Within DFT (r2SCAN), Sc7Rh2Se2 in Imm2 is found to have a volume of the conventional unit cell (Z = 2) of 445.5 Å³.
Ti$_{3}$TaIn$_{2}$ in Cmmm, orthorhombic was studied in r2SCAN+rVV10, where its unit-cell volume equals 218.6 Å³, its number of formula units Z equals 2 and its volume per atom equals 18.22 Å³.
Within DFT (PBEsol), AlBPSb in P3m1, trigonal is found to have a unit cell volume (4 atoms) of 77.03 Å³.
Within optB88-vdW, TiNbPd2 in P4/mmm is found to have a conventional cell volume of 63.81 Å³, a number of atoms in the cell of 4 and a volume per atom of 15.95 Å³.
RbKNbBr$_{6}$ in P-31c, trigonal was studied in r2SCAN+rVV10, where its volume of the conventional unit cell (Z = 2) equals 670.1 Å³.
Within DFT (PBE), AgNa7O4 in R-3m is found to have a cell volume (hexagonal axes) of 755.2 Å³, a number of formula units Z of 3 and a volume per atom of 20.98 Å³.
SrNiAuZn in R3m, rhombohedral was studied in SCAN+rVV10, where its unit cell volume (hexagonal axes) equals 250.4 Å³ and its number of atoms in the cell equals 12.
Within PBE+U, Li$_{2}$CoInF$_{7}$ in Ima2, orthorhombic is found to have a unit cell volume (44 atoms) of 595.3 Å³.
Within vdW-DF-cx, CsScI3 in P63/mmc is found to have a unit-cell volume (10 atoms) of 385.5 Å³.
Within DFT-LDA, LaInAl$_{2}$N$_{4}$ in I-4, tetragonal is found to have a volume of the conventional unit cell (Z = 2) of 211.7 Å³.
TlTe in Fm-3m, cubic was studied in DFT (PBE), where its volume of the conventional unit cell equals 268.2 Å³ and its number of formula units Z equals 4.
YSc$_{3}$O$_{6}$ in Ia-3, cubic was studied in PBE0, where its unit cell volume (Z = 8) equals 1006 Å³.